Computed values

formula & symmetry & system & method & average screening contribution to the Te 3d5/2 shift [eV] \\
\hline
PtScTe$_{4}$ & P$\bar{3}$m1, no. 164 & element: Te & r²SCAN & 0.24 \\
Al$_{2}$ZrTe$_{4}$Br$_{2}$ & P$\bar{3}$m1, no. 164 & element: Te & r²SCAN & 0.97 \\